Simulation summary

compound, symmetry, functional, calculated least direct gap slope with log volume [eV], hydrostatic bulk modulus [GPa]
ZnBeS2, "Cm, monoclinic", r2SCAN, -0.34, 86.3